[r²SCAN] LiBeH3 in Cc: density = 0.75 g cm⁻³, energy relative to the most stable decomposition products = 32 meV/atom, cohesive energy of the solid = 2.72 eV/atom
[r²SCAN] BaSbS3 in P21/c, gap: G0W0, wavelength: 589, thickness: 500: computed Kane energy parameter of the lowest vertical band-to-band transition = 0.24 eV
[r²SCAN+U] FeRhSbO6 in P42nm: cell volume per atom = 10.9 Å³/atom
[PBEsol] B2PSb in R3m, +1.5% strain applied along the [0001] axis: computed VBM–CBM gap = 0.22 eV